{"formula": "Sc5HfRu6", "sg": "Immm", "xc": "r²SCAN", "interband ε2 (3 eV)": 12, "interband ε2 (5 eV)": 12}
{"formula": "SrMg4Sn3", "sg": "P4/mmm", "xc": "r²SCAN", "interband ε2 (0.5 eV)": 1.6, "interband ε2 (0.75 eV)": 1.7, "interband ε2 (1 eV)": 3.4, "interband ε2 (1.25 eV)": 6.2, "interband ε2 (1.5 eV)": 12, "interband ε2 (2 eV)": 18}
{"formula": "ScNiZn4", "sg": "C2/m", "xc": "r²SCAN", "interband ε2 (3 eV)": 15, "interband ε2 (5 eV)": 6.2}
{"formula": "AlTi4N3 MAX phase", "xc": "r²SCAN", "interband ε2 (0.5 eV)": 52, "interband ε2 (0.75 eV)": 56, "interband ε2 (1 eV)": 61, "interband ε2 (1.25 eV)": 34, "interband ε2 (1.5 eV)": 33, "interband ε2 (2 eV)": 27}
{"formula": "La3InO3", "sg": "C2/m", "xc": "r²SCAN", "interband ε2 (3 eV)": 6.0, "interband ε2 (5 eV)": 2.8}
{"formula": "MgRuAl11", "sg": "C2/m", "xc": "r²SCAN", "interband ε2 (0.5 eV)": 149, "interband ε2 (0.75 eV)": 91, "interband ε2 (1 eV)": 73, "interband ε2 (1.25 eV)": 59, "interband ε2 (1.5 eV)": 45, "interband ε2 (2 eV)": 35}
{"formula": "AuIrTe4", "sg": "P2/m", "xc": "r2SCAN+rVV10", "interband ε2 (3 eV)": 16, "interband ε2 (5 eV)": 7.7}
{"formula": "NdCo2As2", "sg": "I4/mmm", "xc": "r²SCAN", "interband ε2 (3 eV)": 10, "interband ε2 (5 eV)": 11}
{"formula": "MgPd5Cu2", "sg": "I4/mmm", "xc": "r²SCAN", "interband ε2 (0.5 eV)": 53, "interband ε2 (0.75 eV)": 33, "interband ε2 (1 eV)": 28, "interband ε2 (1.25 eV)": 24, "interband ε2 (1.5 eV)": 21, "interband ε2 (2 eV)": 14}
{"formula": "Ca2NiSn3", "sg": "Cm", "xc": "r²SCAN", "interband ε2 (3 eV)": 15, "interband ε2 (5 eV)": 5.9}
{"formula": "RhCuSi", "sg": "P4/nmm", "xc": "r²SCAN", "interband ε2 (0.5 eV)": 11, "interband ε2 (0.75 eV)": 13, "interband ε2 (1 eV)": 15, "interband ε2 (1.25 eV)": 19, "interband ε2 (1.5 eV)": 21, "interband ε2 (2 eV)": 24}
{"formula": "Y2Pd3Al", "sg": "P63/mmc", "xc": "r²SCAN", "interband ε2 (0.5 eV)": 47, "interband ε2 (0.75 eV)": 30, "interband ε2 (1 eV)": 32, "interband ε2 (1.25 eV)": 32, "interband ε2 (1.5 eV)": 27, "interband ε2 (2 eV)": 21}
{"formula": "Ca4MgGa3", "sg": "P4/mmm", "xc": "r²SCAN", "interband ε2 (3 eV)": 7.0, "interband ε2 (5 eV)": 3.9}
{"formula": "AgSbTe", "sg": "C2/m", "xc": "r2SCAN+rVV10", "interband ε2 (0.5 eV)": 62, "interband ε2 (0.75 eV)": 39, "interband ε2 (1 eV)": 37, "interband ε2 (1.25 eV)": 29, "interband ε2 (1.5 eV)": 26, "interband ε2 (2 eV)": 28}
{"formula": "Hf3Ni2RhGa3", "sg": "P-62m", "xc": "r²SCAN", "interband ε2 (0.5 eV)": 26, "interband ε2 (0.75 eV)": 30, "interband ε2 (1 eV)": 23, "interband ε2 (1.25 eV)": 11, "interband ε2 (1.5 eV)": 18, "interband ε2 (2 eV)": 19}
{"formula": "Y2Au3Si", "sg": "Fmmm", "xc": "r²SCAN", "interband ε2 (0.5 eV)": 45, "interband ε2 (0.75 eV)": 55, "interband ε2 (1 eV)": 44, "interband ε2 (1.25 eV)": 27, "interband ε2 (1.5 eV)": 16, "interband ε2 (2 eV)": 10}
{"formula": "Fe4CoB2P", "sg": "I4/mcm", "xc": "r²SCAN", "interband ε2 (0.5 eV)": 60, "interband ε2 (0.75 eV)": 57, "interband ε2 (1 eV)": 37, "interband ε2 (1.25 eV)": 26, "interband ε2 (1.5 eV)": 21, "interband ε2 (2 eV)": 18}
{"formula": "Hf5Nb", "sg": "P-62m", "xc": "r²SCAN", "interband ε2 (3 eV)": 17, "interband ε2 (5 eV)": 7.5}
{"formula": "NiPdTe3", "sg": "Cmc21", "xc": "r²SCAN", "interband ε2 (3 eV)": 9.6, "interband ε2 (5 eV)": 5.3}
{"formula": "Pd2Pt5Zn2", "sg": "C2/m", "xc": "r²SCAN", "interband ε2 (3 eV)": 12, "interband ε2 (5 eV)": 5.2}
{"formula": "La5Cu2Ga5", "sg": "C2/m", "xc": "r²SCAN", "interband ε2 (0.5 eV)": 82, "interband ε2 (0.75 eV)": 57, "interband ε2 (1 eV)": 38, "interband ε2 (1.25 eV)": 27, "interband ε2 (1.5 eV)": 20, "interband ε2 (2 eV)": 16}
{"formula": "In6Ga5Sn", "sg": "C2/m", "xc": "r²SCAN", "interband ε2 (3 eV)": 8.1, "interband ε2 (5 eV)": 1.5}
{"formula": "TbFe2Ge2", "sg": "I4/mmm", "xc": "r²SCAN", "interband ε2 (0.5 eV)": 29, "interband ε2 (0.75 eV)": 27, "interband ε2 (1 eV)": 27, "interband ε2 (1.25 eV)": 26, "interband ε2 (1.5 eV)": 24, "interband ε2 (2 eV)": 15}
{"formula": "Ca3MgAu3", "sg": "Cmcm", "xc": "r²SCAN", "interband ε2 (3 eV)": 4.0, "interband ε2 (5 eV)": 4.3}
{"formula": "ScHf5Ir6", "sg": "Immm", "xc": "r²SCAN", "interband ε2 (3 eV)": 15, "interband ε2 (5 eV)": 14}
{"formula": "Ba4SrSb3O12", "sg": "Im-3m", "xc": "r²SCAN", "interband ε2 (0.5 eV)": 0.04, "interband ε2 (0.75 eV)": 0.09, "interband ε2 (1 eV)": 0.07, "interband ε2 (1.25 eV)": 0.05, "interband ε2 (1.5 eV)": 0.04, "interband ε2 (2 eV)": 0.11}
{"formula": "Mg5In5Ga2", "sg": "C2/m", "xc": "r²SCAN", "interband ε2 (3 eV)": 6.2, "interband ε2 (5 eV)": 1.2}
{"formula": "Sc4WRu5", "sg": "P4/mmm", "xc": "r²SCAN", "interband ε2 (0.5 eV)": 59, "interband ε2 (0.75 eV)": 25, "interband ε2 (1 eV)": 24, "interband ε2 (1.25 eV)": 28, "interband ε2 (1.5 eV)": 27, "interband ε2 (2 eV)": 24}
{"formula": "BiAlS", "sg": "C2/m", "xc": "r2SCAN+rVV10", "interband ε2 (0.5 eV)": 0.12, "interband ε2 (0.75 eV)": 0.52, "interband ε2 (1 eV)": 1.0, "interband ε2 (1.25 eV)": 1.5, "interband ε2 (1.5 eV)": 1.1, "interband ε2 (2 eV)": 0.21}
{"formula": "RhIrGa2", "sg": "Fm-3m", "xc": "r²SCAN", "interband ε2 (0.5 eV)": 18, "interband ε2 (0.75 eV)": 23, "interband ε2 (1 eV)": 24, "interband ε2 (1.25 eV)": 21, "interband ε2 (1.5 eV)": 16, "interband ε2 (2 eV)": 16}
{"formula": "SrCu2P4", "sg": "I4/mmm", "xc": "r²SCAN", "interband ε2 (3 eV)": 9.3, "interband ε2 (5 eV)": 8.5}